La5Pd2O12 [C2/m] | r2SCAN meta-GGA | √⟨u²⟩ per Cartesian component for La at 0 K: 0.033 Å | √⟨u²⟩ per Cartesian component for Pd at 0 K: 0.030 Å | √⟨u²⟩ per Cartesian component for O at 0 K: 0.057 Å
NaGaGe [P6_3/mmc] | DFT (PBEsol) | bulk modulus K: 35 GPa
K2Ca4Si8O21 [P-1] | r2SCAN meta-GGA | calculated minimum direct energy gap: 5.30 eV
BaPd2As2 [P4/mmm], (101) surface, ending in half a plane of Pd over As | r2SCAN meta-GGA | change in distance of the outermost Pd atoms from the slab midplane on relaxation: -0.23 Å
EuYTl2 [P4/mmm] | r2SCAN meta-GGA | absorption cross section per unit volume of a small sphere in water from 400 to 700 nm: 19 μm²/μm³ | absorption cross section per unit volume of a small sphere in water from 700 to 1350 nm: 5.3 μm²/μm³
BaHoAgSe2S [Cmcm] | r2SCAN+rVV10 | conduction-band effective mass along a: 0.37 mₑ | electron effective mass along [010]: 0.78 mₑ | conduction-band effective mass along c: 0.94 mₑ
C9H8N4 [P4_2/n] | HSE06 hybrid DFT | calculated band-gap energy: 7.37 eV
Cu2AlBSe4 [I-4], under uniaxial strain of +1.5% in the [001] direction | DFT (PBEsol) | E(ε) − E(0): 0.932 meV/atom | uniaxial stress (tension positive): 1.076 GPa